Computed values

HSE06 with spin-orbit coupling run on HgSnI2 [P-3m1] finished: HSE06+SOC band gap = 0.13 eV, E_inv (HSE06, negative for inverted bands) = 0.13 eV, topological energy gap from the HSE06 hybrid functional = 0.00 eV